Simulation summary

Sr2NiHfS5 [Cmc21]
functional: r²SCAN shifted to the HSE06 gap
zero-frequency electronic refractive index: 2.52
high-frequency dielectric constant ε<sub>∞</sub>: 6.33
RI at 589 nm: 2.81
double refraction at long wavelengths: 0.285
589 nm birefringence: 0.465
direct optical absorption onset E<sub>onset</sub> at 1 μm⁻¹: 1.52 eV

Cu<sub>5</sub>Sc<sub>4</sub>Mg [P4/mmm], neutral V<sub>Sc</sub> defect (site 1 of 2), 40-atom cell, from the pure elements
functional: r2SCAN
remark: doubtful
energy of formation: 2.51 eV

Li2HgZnF8 [C2/m]
functional: r2SCAN
n(Hg 5d) per atom summed over filled states: 9.4
mercury 5d band centre (filled states only, Fermi level at zero): -5.70 eV
n(Zn 3d) per atom summed over filled states: 9.7
zinc 3d band centre (filled states only, Fermi level at zero): -4.55 eV
n(F 2p) per atom summed over filled states: 5.7
fluorine 2p band centre (filled states only, Fermi level at zero): -2.55 eV

C<sub>6</sub>H<sub>16</sub>N<sub>6</sub>O<sub>6</sub> [P2<sub>1</sub>/c]
functional: r²SCAN+rVV10
energy spacing of the two uppermost valence bands: 0.00 eV

MgBa<sub>3</sub>Si<sub>2</sub>O<sub>8</sub> [P-3], mobile electrons
functional: HSE06 + spin-orbit coupling
thermopower at 600 K for a doping level of 1e+18 cm⁻³: -668 μV K⁻¹
thermopower at 600 K for a doping level of 1e+19 cm⁻³: -470 μV K⁻¹
thermopower at 600 K for a doping level of 1e+20 cm⁻³: -276 μV K⁻¹
thermopower at 600 K for a doping level of 1e+21 cm⁻³: -99 μV K⁻¹

MgAg<sub>2</sub>SiSeTe<sub>3</sub> [Cm]
functional: r2SCAN
remark: without LO-TO splitting
top zone-centre optical mode: 372 1/cm

AlMn<sub>2</sub>MgGe<sub>2</sub> [P4mm]
functional: r2SCAN
bare intraband plasma frequency ħω_p: 3.43 eV
minimum Drude plasma frequency over polarization directions: 2.38 eV
lowest volume plasmon energy E<sub>p</sub>: 16.19 eV
solar energy absorption of an opaque layer: 50 %
visible transmittance T<sub>vis</sub> at a film thickness of 10 nm: 20 %
hyperbolic spectral bandwidth Δ(ħω): 0.00 eV

BiTl<sub>8</sub> [I4/mmm]
functional: r2SCAN
average atomic basin volume of thallium from Bader analysis: 30.1 Å³
average atomic basin volume of bismuth from Bader analysis: 34.0 Å³